DFT results

Within HSE06, Nd replacing Ba in BaMg<sub>3</sub>(CO<sub>3</sub>)<sub>4</sub> [R32] (remark: 4f levels left out) is found to have a transition level above valence band (+1/-1) of 5.12 eV, a transition level below conduction band (+1/-1) of 1.69 eV, a transition level above valence band (-1/-2) of 5.92 eV, a transition level below conduction band (-1/-2) of 0.90 eV, a transition level above valence band (-2/-3) of 6.34 eV and a transition level below conduction band (-2/-3) of 0.47 eV. Within HSE06, an As vacancy in sodium thioarsenite (Na<sub>3</sub>AsS<sub>3</sub>) [P2<sub>1</sub>3] (remark: further charges may be stable) is found to have a transition level above valence band (+1/-1) of 1.73 eV, a transition level below conduction band (+1/-1) of 1.70 eV, a transition level above valence band (-1/-3) of 2.22 eV and a transition level below conduction band (-1/-3) of 1.21 eV. Within r2SCAN+rVV10 with HSE06 band edges, P replacing Se in gallium selenide (GaSe) [C2/m] (Wyck. 4i, x/a = 0.34, y/b = 0, z/c = 0.32) is found to have a transition level above valence band (0/-1) of 0.48 eV and a transition level below conduction band (0/-1) of 1.68 eV. V on Cu's site in SrCuInS3 [P21/m] was studied in r2SCAN with HSE06 band edges, where its transition level above valence band (-1/-2) equals 1.63 eV and its transition level below conduction band (-1/-2) equals 0.04 eV. Within PBE0, C replacing O paired with La replacing Zr in monoclinic zirconia is found to have a transition level above valence band (+3/0) of 3.39 eV, a transition level above valence band (0/-1) of 3.64 eV and a transition level above valence band (-1/-3) of 4.02 eV. An O vacancy paired with a Zr vacancy in ordered Hf<sub>0.5</sub>Zr<sub>0.5</sub>O<sub>2</sub> [Pc] (alloy in an ordered configuration) was studied in r²SCAN (remark: the host may rearrange around v_O–v_Zr(0)), where its transition level above valence band (0/-2) equals 0.66 eV. Mg replacing Al in Ru<sub>3</sub>Al<sub>2</sub>Si<sub>3</sub> [P-1] (Wyck. 2i, x/a = 0.05, y/b = 0.64, z/c = 0.27) was studied in HSE06, where its transition level above valence band (0/-1) equals 0.00 eV and its transition level below conduction band (0/-1) equals 0.60 eV. Co replacing Ti in Sr<sub>5</sub>Ti<sub>2</sub>N<sub>6</sub> [C2/c] was studied in HSE06, where its transition level above valence band (-1/-2) equals 2.09 eV and its transition level below conduction band (-1/-2) equals 0.50 eV. Mg replacing Y in YCuSe<sub>2</sub> [C2/m] was studied in HSE06, where its transition level above valence band (0/-1) equals 0.04 eV and its transition level below conduction band (0/-1) equals 1.93 eV. B on Si's site in SiO2 [I-42d] was studied in HSE06 (remark: further charges may be stable), where its transition level above valence band (+1/0) equals 0.12 eV, its transition level below conduction band (+1/0) equals 7.59 eV, its transition level above valence band (0/-1) equals 2.07 eV and its transition level below conduction band (0/-1) equals 5.63 eV. N replacing O in monocalcium aluminate (CaAl<sub>2</sub>O<sub>4</sub>) [P2<sub>1</sub>/c] (Wyckoff position 4e at (0.21, 0.07, 0.04)) was studied in HSE06, where its transition level above valence band (+3/+2) equals 0.97 eV, its transition level below conduction band (+3/+2) equals 5.29 eV, its transition level above valence band (0/-1) equals 3.02 eV and its transition level below conduction band (0/-1) equals 3.24 eV. An As vacancy in CuAl<sub>3</sub>As<sub>2</sub>Se<sub>2</sub> [P-4m2] was studied in r2SCAN with HSE06 band edges (remark: further charges may be stable), where its transition level above valence band (+1/-1) equals 0.95 eV, its transition level below conduction band (+1/-1) equals 1.08 eV, its transition level above valence band (-1/-2) equals 1.95 eV and its transition level below conduction band (-1/-2) equals 0.08 eV.